Computed values

According to r2SCAN meta-GGA, ThHfCo2H6 (thorium hafnium cobalt hydride) [R-3m] has a magnetic moment per formula unit of 2.0 μB.

According to r2SCAN meta-GGA, NdTcAsO [P4/nmm] (remark: 4f moments left out; the magnetic order is undecided) has a net magnetic moment of 0.77 μB/formula unit.